Within r²SCAN, Hf1 La3 P5 (space group P6<sub>3</sub>/mcm) is found to have a plasma energy of 3.40 eV, a root mean square (RMS) electron velocity on the Fermi surface of 6.58 ×10⁵ m/s, a ρλ of 30.9 ×10⁻¹⁶ Ω m², a minimum plasma frequency of 1.99 eV, a largest intraband plasma frequency of 5.17 eV and a resistivity × MFP along the best axis of 16.0 ×10⁻¹⁶ Ω m².
SrSn (space group Cmcm) was studied in r²SCAN, where its EPC constant λ equals 0.25, its percentage of the electron-phonon coupling constant λ from the three lowest branches equals 34 %, its T<sub>c</sub> equals 0.00 K, its superconducting Tc from anisotropic theory equals 0.00 K, its phonon-enhanced Sommerfeld coefficient equals 2.0 mJ/(K² mol of formula units) and its total DOS at the Fermi level (both spins) equals 0.34 per eV per atom.